We ran r2SCAN+rVV10 and r2SCAN on Ba3Ca3As4P2 (P-62m) and found that its Fröhlich α (electrons) is 0.946, its electron polaron binding energy is 25 meV, its electron effective mass including polaronic renormalisation is 0.44 m₀, its Frohlich coupling strength for holes is 1.09, its polaronic binding energy of a hole is 29 meV and its polaronic hole mass is 0.80 m₀. When CuGaTeSe (I212121) is calculated with r2SCAN+rVV10 and r2SCAN, the Fröhlich α (electrons) is 0.096, the electron polaron binding energy is 2.6 meV, the electron effective mass including polaronic renormalisation is 0.077 m₀, the Frohlich coupling strength for holes is 0.231, the polaronic binding energy of a hole is 6.4 meV and the averaged LO-phonon energy E_LO is 27 meV. We ran r2SCAN+rVV10 and r2SCAN on Sr2Ca2Bi2S (I4/mmm) and found that its Fröhlich α (electrons) is 1.05, its electron polaron binding energy is 18 meV, its electron effective mass including polaronic renormalisation is 0.33 m₀, its Frohlich coupling strength for holes is 1.56, its polaronic binding energy of a hole is 26 meV and its polaronic hole mass is 0.62 m₀. When Na2Tm2B2TeO10 (P21/c) is calculated with DFT (r2SCAN), the Fröhlich α (electrons) is 2.69, the electron polaron binding energy is 173 meV, the electron effective mass including polaronic renormalisation is 1.2 m₀, the Frohlich coupling strength for holes is 11.9 and the averaged LO-phonon energy E_LO is 62 meV.